DFT results

Sc2Pd2LiAu (Amm2) | PET-MAD-S 1.6 (machine-learned potential) | unit-cell volume (12 atoms) 206.4 Å³
Li2IrGa (F-43m, No. 216) | rev-vdW-DF2 | conventional cell volume 213.8 Å³ | number of formula units Z 4 | volume per atom 13.36 Å³
ordered CuHf0.5Zr1.5 (Cm, No. 8) | PBEsol | unit-cell volume 223.6 Å³ | number of atoms in the cell 12
NaIn2Br3 (Immm) | SevenNet-0 (machine-learned potential) | conventional cell volume (Z = 2) 406.1 Å³
RuPb2TaO6 (Fm-3m, No. 225) | SevenNet-l3i5 (machine-learned potential) | unit cell volume 528.5 Å³ | number of formula units Z 4 | volume per atom 13.21 Å³
Hf2ZnN (P6_3/mmc, No. 194) | LDA | cell volume 118.8 Å³ | number of atoms in the cell 8
In2CH2 (P-3m1) | TM | unit cell volume (5 atoms) 80.63 Å³
C23H32O6 (P1, No. 1) | r2SCAN+rVV10 | cell volume V (61 atoms) 481.3 Å³
PdAg (Fddd, No. 70) | EAM (force field) | volume of the unit cell 250.8 Å³ | number of formula units Z 8
TiMo2N3 (P-3m1, No. 164) | r2SCAN | unit-cell volume (Z = 2) 118.1 Å³
Cd2Hg4S3Se3 (P3m1, No. 156) | HSE12s | volume of the conventional unit cell (Z = 1) 329.0 Å³
Ni3PtGe2 (P4mm, No. 99) | r2SCAN | unit-cell volume (6 atoms) 77.64 Å³ | volume per atom 12.94 Å³
Bi4SnS7 (P2_1/m, No. 11) | r2SCAN+rVV10 | volume of the unit cell (Z = 2) 609.8 Å³
Cs2Pd7Sb2 (P321, No. 150) | r2SCAN+rVV10 | cell volume V 310.3 Å³ | number of formula units Z 1
double perovskite Sr2AlSbO6 | PBE | cell volume (Z = 4) 483.8 Å³ | volume per atom 12.10 Å³
TiCoCu2 (Pmmm, No. 47) | MACE-MPA-0 (machine-learned potential) | conventional cell volume (4 atoms) 51.02 Å³
Hf3Nb2B6 (Cmmm, No. 65) | r2SCAN | unit cell volume (22 atoms) 253.2 Å³
LaB8 (P6/mmm, No. 191) | optPBE-vdW | volume of the unit cell (Z = 1) 139.0 Å³
InGaAs2 (R-3m, No. 166) | r2SCAN | unit cell volume (hexagonal axes) 250.8 Å³ | number of formula units Z 3
NaBSe2 (C2/m, No. 12) | r2SCAN | cell volume (16 atoms) 425.0 Å³
WAl2 (I4/mmm, No. 139) | r2SCAN | cell volume V 90.99 Å³ | number of formula units Z 2
Ba2MnSbO6 (I4/mmm, No. 139) | r2SCAN+U | unit cell volume (20 atoms) 269.6 Å³
Sc2Sn (P6_3/mmc, No. 194) | MS0 | cell volume (6 atoms) 136.2 Å³ | volume per atom 22.70 Å³
ordered Ta2.5Nb0.5C2 (P4/m, No. 83) | r2SCAN+SOC | unit cell volume (10 atoms) 120.3 Å³